crystal; space group; functional; remark; result
Au2Cu2O3; I41/amd; GGA-PBEsol; "doubtful; other calculations of this phase find no net moment"; magnetic moment 0.61 μB per formula unit
RhAg; Pm-3m; rVV10; another spin order may be lower; magnetic moment 1.10 μB per formula unit
EuCl4; C2/m; r2SCAN+rVV10; -; magnetic moment 6.0 μB/formula unit
Cd15SnGe16N32; P1; r2SCANh; -; total magnetic moment 0.00 μB per formula unit
NdCuGa3; I4mm; HSE; other calculations of this phase find no net moment; net moment per formula unit 3.1 μB
ZrMoSe2Te2; P2/m; revTPSS; another spin order may be lower; total magnetic moment 0.65 μB/formula unit
BaZnFeF7; P21/c; r2SCAN+U; the magnetic order is undecided; magnetic moment 0.00 μB/formula unit
ScOsIr6; Fm-3m; GGA-PBEsol; -; magnetic moment 0.00 μB per formula unit
SrRu(BO3)2; R-3; r²SCAN; -; magnetic moment per formula unit 0.00 μB
ScHfTaO6; P42nm; HSE; -; magnetic moment 0.00 μB per formula unit
Mn2Tc2O7; I41/amd; r²SCAN; -; total spin moment 0.00 μB/formula unit
Ti2Cl3Br3; Pm; HSEsol; -; magnetic moment 0.00 μB per formula unit
CaYMg17; R3m; r²SCAN; -; total spin moment 0.00 μB/formula unit
TiV3Co8; P-4m2; r²SCAN; another spin order may be lower; magnetic moment 15.00 μB/formula unit
Zr3C2N; P63/mmc; r²SCAN; -; net magnetic moment 0.00 μB per formula unit
LaFeO3; Imma; vdW-DF2; other calculations of this phase find no net moment; total magnetic moment per formula unit 3.70 μB
FeCo2Pt3Ni2; P4mm; GGA-PBE; another spin order may be lower; total spin moment per formula unit 8.50 μB
(NH4)2MnF6; P63mc; r2SCAN+U+rVV10; -; total magnetic moment 3.00 μB per formula unit
KRh2As2; I4/mmm; r2SCAN+rVV10; -; magnetic moment 0.00 μB/formula unit
MgTh2O4Se; P4/mmm; r²SCAN; -; total magnetic moment per formula unit 0.00 μB
Fe3Ir5; Cmmm; r²SCAN; -; total spin moment per formula unit 0.00 μB
TiFe5; Cmmm; GGA-PBEsol; doubtful: it relaxed to a cell whose proportions differ from the given one's by over 8%; magnetic moment per formula unit 9.29 μB
NbW; Cmmm; r²SCAN; -; magnetic moment per formula unit 0.00 μB
HfPtAl; Pnma; GGA-PBE; -; magnetic moment 0.00 μB per formula unit